DFT results

We ran r²SCAN on YNi2 in Fd-3m and found that its imaginary part of the interband dielectric function at 0.5 eV is 62, its imaginary part of the interband dielectric function at 0.75 eV is 77, its imaginary part of the interband dielectric function at 1 eV is 58, its imaginary part of the interband dielectric function at 1.25 eV is 34, its imaginary part of the interband dielectric function at 1.5 eV is 31 and its imaginary part of the interband dielectric function at 2 eV is 27.
When orthorhombic BaGd₂CoO₅ in Immm, No. 71 is calculated with r²SCAN+U, the net magnetization is 0.0 μB/atom.